Computed values

CaCu5-type NdPt5 was studied in SevenNet-l3i5 (machine-learned potential), where its conventional cell volume equals 113.2 Å³ and its number of atoms in the cell equals 6.
SiGe (P-6m2, #187) was studied in LDA, where its unit cell volume (4 atoms) equals 84.31 Å³.
Within GGA-PBE, β-quartz germanium(IV) oxide is found to have a volume of the conventional unit cell (9 atoms) of 151.3 Å³.
Within r²SCAN, MgAl3GeN5 (P2_1, #4) is found to have a unit cell volume of 872.8 Å³ and a number of formula units Z of 8.